DFT results

compound & space group & method & unscreened plasma energy of the conduction electrons [eV] & smallest eigenvalue of the unscreened plasma frequency tensor [eV] & first (lowest) plasmon energy [eV] & localized surface plasmon resonance quality factor −ε$_1$/ε$_2$ at 633 nm & solar absorptance of an opaque sample [%] & daylight transmission at 10 nm thickness [%] \\
\hline
Ca$_2$Ni$_3$Ga$_2$ & C2/m & r²SCAN & 4.29 & 2.32 & 13.07 & 0.39 & 41 & 37 \\